| compound | theory | remark | mean Born effective charge (BEC) on oxygen atoms [e] | mean Born effective charge (BEC) on silicon atoms [e] | mean Born effective charge (BEC) on tantalum atoms [e] | mean Born effective charge (BEC) on titanium atoms [e] |
|---|---|---|---|---|---|---|
| TiO2-SiO2-Ta2O5 glass (37.6 mol% SiO2 and 7.5 mol% Ta2O5, balance TiO2) | r²SCAN+rVV10 | a learned potential made the glass | -2.21 | 3.86 | 6.11 | 4.53 |